First-principles data

r2SCAN + spin-orbit coupling gives ordered Hg0.25Cd0.75S (Pmn2_1, no. 31) an undoped thermopower at 900 K with ∇T along a of -481 μV/K, a thermopower S (undoped, b direction, 900 K) of -477 μV/K and a thermoelectric power of the undoped crystal parallel to the c axis at 900 K of -504 μV/K.
r2SCAN + spin-orbit coupling predicts that Ag3SF (R3, no. 146) (remark: The undoped crystal's own electrons and holes change the coefficient by 10 μV/K or more up to 10¹⁸ per cm³ at 600 K and up to 10¹⁹ at 900 K, and the second set's often at heavier doping and lower temperature too. Those values, of which some even have their sign reversed, hang on the gap, and on giving electrons and holes the same relaxation time. r2SCAN usually makes a gap too narrow. HSE06 gives these bands a gap of 1.43 eV) has a thermopower S (undoped, T = 600 K) of -327 μV/K and a thermopower S (undoped, T = 900 K) of -224 μV/K.
HSE06 + spin-orbit coupling gives ordered GeTe0.8Se0.2 (I4/mmm, no. 139) an undoped thermopower at 300 K with ∇T along a of 349 μV/K, an undoped thermopower at 600 K with ∇T along a of 220 μV/K and an undoped thermopower at 900 K with ∇T along a of 149 μV/K.
HSE06 + spin-orbit coupling predicts that Ca6Ge2O (Fm-3m, no. 225) has a thermopower S (undoped, T = 600 K) of -502 μV/K and a thermopower S (undoped, T = 900 K) of -353 μV/K.
r2SCAN + spin-orbit coupling predicts that SrMgGe (Pnma) (remark: The undoped crystal's own electrons and holes change the coefficient by 10 μV/K or more up to 10¹⁹ per cm³ at 600 K and up to 10²⁰ at 900 K, and the second set's often at heavier doping and lower temperature too. Those values, of which some even have their sign reversed, hang on the gap, and on giving electrons and holes the same relaxation time. r2SCAN usually makes a gap too narrow. HSE06 gives these bands a gap of 0.35 eV) has a thermoelectric power of the undoped crystal parallel to the c axis at 300 K of 102 μV/K.
r2SCAN + spin-orbit coupling gives HfP2 (hafnium diphosphide) (Pnma, no. 62) (remark: The undoped crystal's own electrons and holes change the coefficient by 10 μV/K or more up to 10²¹ per cm³ at 300 K, up to 10²¹ at 600 K and up to 10²¹ at 900 K, and the second set's often at heavier doping and lower temperature too. Those values, of which some even have their sign reversed, hang on the overlap, and on giving electrons and holes the same relaxation time. r2SCAN can close a real gap. HSE06 gives these bands no gap) a thermoelectric power of the undoped crystal parallel to the c axis at 300 K of -9 μV/K, a thermoelectric power of the undoped crystal parallel to the c axis at 600 K of -10 μV/K and a thermoelectric power of the undoped crystal parallel to the c axis at 900 K of -10 μV/K.